{"compound": "Ba5Pt2O9", "space_group": "P321, #150", "system": "(10-10) facet", "method": "r2SCAN", "surface energy per unit area [J m⁻²]": 0.94}
{"compound": "Ti3Se4(11-20)/InN(10-10)", "method": "r2SCAN+rVV10", "shortest interfacial contact distance [Å]": 1.83, "interface dipole (ID) [eV]": 0.11}